{"compound": "cubic francium silver bismuth fluoride (Fr2AgBiF6)", "space_group": "Fm-3m", "method": "DFT (r2SCAN)", "electrons per atom (filled shells, Ag 4d)": 9.9, "band centre from the valence band top (filled shells, Ag 4d) [eV]": -1.27, "electrons per atom (filled shells, Bi 6s)": 1.8, "band centre from the valence band top (filled shells, Bi 6s) [eV]": -8.67, "electrons per atom (filled shells, Bi 6p)": 1.0, "band centre from the valence band top (filled shells, Bi 6p) [eV]": -5.52}